Computed values

Compound; Space group; System; Theory; Result
ordered Sn0.5Ge0.25Si0.25; P-4m2; +3% axial strain in the [001] direction; B3LYP; calculated bandgap energy 0.82 eV
Ca3 K9 Rh4 Si4; Fmmm; -; r2SCAN; "density 1.75 g/cm³; energy above the lowest-energy combination of other phases 33 meV atom⁻¹; E_coh per atom 3.22 eV/atom; D(E_F) 0.52 per eV per atom"
Cl1 Fe2 K3 O4; C222; -; PBE; calculated bandgap energy 0.00 eV
B2 ScCu; Pm-3m; -; MACE-MPA-0 (machine-learned potential); "G_H 42.25 GPa; Hill Young's modulus E_H 107.7 GPa; C11 130.6 GPa; C12 53.73 GPa; C44 45.01 GPa; ν_H 0.274"